DFT results

| Formula | Symmetry | System | Method | Remark | Result |
|---|---|---|---|---|---|
| Sn₂BaGeBr₈ | P2/m, No. 10 | - | r2SCAN+rVV10 shifted to the HSE06 gap | - | computed absorption onset energy minus bandgap 0.47 eV; direct absorption edge (α = 10 μm⁻¹) 2.98 eV; direct-transition absorption coefficient α(589 nm) 0.00 per μm; ideal solar cell efficiency for a 0.5 μm thick absorber with direct absorption only 5.3 % |
| α-molybdic oxide | - | O vacancy, 4c site at fractional coordinates (0.23, 0.25, 0.03), chemical potentials from the compound's predicted decomposition products | r2SCAN+rVV10 with HSE06 band edges | further charges may be stable | formation energy at the VBM for charge state +2 -2.48 eV |